First-principles data

[r²SCAN] half-Heusler TiNiSn (space group F-43m): frequency of the strongest IR mode = 252 1/cm, band strength A of the most intense IR absorption = 1339 km/mol, IR intensity summed over all modes = 1368 km/mol, maximum polar-mode LO frequency ω_LO = 290 1/cm
[r²SCAN] Co3Pt (space group I4/mmm): net spin moment = 1.56 μB/atom
[r2SCAN with HSE06 band edges] scheelite-type YVO₄ (space group I4₁/a), O vacancy, under the most favorable growth conditions for the defect: defect formation energy at the valence band maximum (q = +2) = -4.59 eV, defect formation energy at the valence band maximum (q = 0) = 2.27 eV
[HSE06] WSe₆ICl₆ (space group P1̄): calculated minimum direct energy gap = 1.28 eV
[r²SCAN] Hf₃N(101̄1) surface (space group R3̄m): E_surf = 2.12 J m-2
[r²SCAN] Ca₃ScAu₄ (space group P4/mmm): total DOS at the Fermi energy calculated with SOC = 0.52 per eV per atom
[r2SCAN+rVV10] BaSr₂Sb₂ (space group P3̄m1): rms atomic displacement of barium per Cartesian direction at 298 K = 0.131 Å, rms atomic displacement of strontium per Cartesian direction at 298 K = 0.132 Å, rms atomic displacement of antimony per Cartesian direction at 298 K = 0.124 Å
[r²SCAN] ScRhPtGa (space group I4̄m2): shear modulus = 73.9 GPa, tensile modulus = 195 GPa, negative ratio of transverse to axial strain = 0.32, ρ = 11.2 g/cm3, bulk modulus of elasticity = 178 GPa, universal anisotropy index (5G_V/G_R + K_V/K_R − 6) = 0.74
[r2SCAN+rVV10] a-B₀.₃Y₀.₂₆Zr₀.₂₄Si₀.₂O₁.₇₂ (remark: a learned potential made the glass): compressional wave velocity = 5.53 km/s, transverse sound velocity = 3.00 km/s
[r²SCAN] RbZn(HSeO3)2Cl (space group P2/c): rms atomic displacement of rubidium per Cartesian direction at 0 K = 0.054 Å, rms atomic displacement of zinc per Cartesian direction at 0 K = 0.048 Å, rms atomic displacement of hydrogen per Cartesian direction at 0 K = 0.132 Å, rms atomic displacement of selenium per Cartesian direction at 0 K = 0.045 Å, rms atomic displacement of chlorine per Cartesian direction at 0 K = 0.068 Å, rms atomic displacement of oxygen per Cartesian direction at 0 K = 0.068 Å
[r2SCAN+rVV10 with HSE06 band edges] C12H10CdN2O8 (space group P2/c), S on O's site, site 4g at 0.25 0.05 0.2, in equilibrium with the phases into which the crystal would decompose: defect formation energy at the valence band maximum (q = +1) = 0.33 eV, defect formation energy at the valence band maximum (q = 0) = 0.10 eV
[HSE03] SiGe (space group P-6m2): calculated E_g^dir = 0.996 eV
[TPSSh] Ca₂LaTaSe₆ (space group R3̄): calculated bandgap energy = 1.30 eV
[r²SCAN] Hf4CoNiAs2 (space group Pm): C11 = 304 GPa, C12 = 102 GPa, C13 = 87.7 GPa, C22 = 264 GPa, C23 = 119 GPa, C33 = 233 GPa
[r²SCAN] ordered Mg₀.₅Cd₀.₅Sc (space group Fm3̄m), lattice fixed to that of MgSc₂In: EPC constant λ = 0.215, electron MFP at 300 K = 5.641 nm
[PBE] zincochromite (ZnCr₂O₄) (remark: the highest of several): longitudinal optical phonon frequency at the Γ point = 643 1/cm
[r2SCAN+U] CaCo2(PO4)2 (space group C2/c): average volume per atom = 12.1 Å³/atom
[r²SCAN] LaFe₆Ga₆ (space group Immm): ρ = 7.68 g/cm3
[r2SCANh] Cs₂LiTaO₄ (space group Cmc2₁) (remark: without LO-TO splitting): top zone-centre optical mode = 884 1/cm
[r2SCAN with HSE06 band edges] NH4CsF2 (space group Pnma), interstitial F, in equilibrium with the phases into which the crystal would decompose: E_form (E_F at midgap) = 2.09 eV
[PBEsol] CuBC₄N₄ (space group P4̄3m): lowest Γ-point phonon frequency excluding acoustic modes (imaginary reported as negative) = 89.27 1/cm, one-third of the trace of the high-frequency dielectric tensor = 3.265, polarization-averaged long-wavelength refractive index = 1.807, Δn (n_e − n_o) = 0.000
[HSE06+D3(BJ)] MoW3Te8 (space group P-1) (remark: doubtful: it includes the strain energy of another functional's geometry): energy relative to the ordered Pm structure = 0.196 meV atom⁻¹
[r2SCAN+rVV10] film of Nb₂O₅(100) on AlGaN₂(100) [wurtzite (11-20)]: work of separation = 2.69 J m-2, shortest distance across the interface = 1.82 Å, interfacial dipole = 1.01 eV
[r²SCAN] VIr₃ deposited on diamond(001): interfacial energy γ = 4.45 J m-2